{"compound": "Li2Ga2S2TeSe", "space_group": "No. 5", "method": "r²SCAN-L", "cell volume V [Å³]": 363.5, "number of formula units Z": 2, "volume per atom [Å³]": 22.72}